{"formula": "intermetallic CaMg3Sn2", "sg": "C2/m, #12", "xc": "r2SCAN", "average atomic basin volume of calcium from Bader analysis [Å3]": 16.9, "average atomic basin volume of magnesium from Bader analysis [Å3]": 9.9, "average atomic basin volume of tin from Bader analysis [Å3]": 55.3}
{"formula": "K2TeBrCl5", "sg": "I4mm", "case": "+2.4% uniaxial strain along [100]", "xc": "GW (G0W0 from r²SCAN)", "calculated minimum direct energy gap [eV]": 4.311}
{"formula": "Sr2Ir3Ge5", "sg": "Ibam", "xc": "r2SCAN", "Ir–Ge nearest-neighbor distance [Å]": 2.45, "Sr–Ge nearest-neighbor distance [Å]": 3.07}
{"formula": "AgCdPS4", "sg": "I-4, #82", "xc": "PET-OMat-S+D3(BJ) (machine-learned potential)", "V/N [Å3/atom]": 23.6}
{"formula": "TlP5", "sg": "Pmc21", "case": "electrons", "xc": "HSE06 + spin-orbit coupling", "Seebeck coefficient S at T = 300 K and doping concentration 1e+18 cm⁻³ [μV/K]": -489, "Seebeck coefficient S at T = 300 K and doping concentration 1e+19 cm⁻³ [μV/K]": -302, "Seebeck coefficient S at T = 300 K and doping concentration 1e+20 cm⁻³ [μV/K]": -154, "Seebeck coefficient S at T = 300 K and doping concentration 1e+21 cm⁻³ [μV/K]": -49}
{"formula": "Ba8BiSi6", "sg": "Pbcn, #60", "xc": "r2SCAN", "mean Bader effective charge QB of Ba [e]": 1.13, "mean Bader effective charge QB of Si [e]": -1.16, "mean Bader effective charge QB of Bi [e]": -1.93}
{"formula": "intermetallic Cr2Mn3Ga", "sg": "P-3m1, #164", "case": "(0001) facet", "xc": "r2SCAN", "E_surf [J/m²]": 1.66}
{"formula": "intermetallic CaMg4Ga2", "sg": "Cmmm, #65", "xc": "r2SCAN", "modulus of elasticity in shear [GPa]": 27.0, "elastic modulus [GPa]": 67.3, "transverse contraction ratio": 0.25, "mass density [g/cc]": 2.89, "inverse volume compressibility [GPa]": 44.2, "elastic anisotropy index Aᵁ": 0.35}